{"compound": "Th2Ge", "space_group": "I4/mcm", "method": "DFT (r2SCAN)", "remark": "metallic, and in good metals electrons carry most of the heat", "Pugh's ratio B/G": 1.91, "compressional wave velocity [km s⁻¹]": 3.64, "vt [km s⁻¹]": 2.02, "average sound speed v_avg [km s⁻¹]": 2.25, "Debye temperature θD [K]": 221, "lower limit of lattice thermal conductivity [W/mK]": 0.46}